DFT results

HfInS2 [#166] | r2SCAN | unit cell volume (hexagonal axes, 12 atoms) 288.4 Å³
OsRbF6 [#148] | AM05 | volume of the conventional unit cell (hexagonal axes) 426.0 Å³ | number of atoms in the cell 24
villiaumite (NaF) | LDA | cell volume 92.02 Å³ | number of atoms in the cell 8
Bi3Pd4MgSr2 [#115] | r²SCAN+rVV10 | unit cell volume (Z = 1) 241.2 Å³ | volume per atom 24.12 Å³
ScLaLi6 [#123] | PBEsol | cell volume V (8 atoms) 178.2 Å³ | volume per atom 22.27 Å³
VAl [Cmmm] | r2SCAN | volume of the unit cell 56.10 Å³ | number of formula units Z 2 | volume per atom 14.03 Å³
PdFe2P [#121] | r2SCAN | unit cell volume (Z = 8) 407.0 Å³ | volume per atom 12.72 Å³
PdTa2Se6 [#9] | r²SCAN+rVV10 | volume of the unit cell 1658 Å³ | number of atoms in the cell 72
Cd2CaBaF8 [#47] | r2SCAN | volume of the unit cell (12 atoms) 176.5 Å³
B4N3P [#6] | PET-MAD-S 1.6+D3(BJ) (machine-learned potential) | unit cell volume 58.18 Å³ | number of atoms in the cell 8
NaIF6 [R-3] | r2SCAN | volume of the unit cell (hexagonal axes, Z = 3) 382.6 Å³ | volume per atom 15.94 Å³
Ru2BaO5F2 [#5] | r2SCAN | volume of the unit cell 275.6 Å³ | number of atoms in the cell 20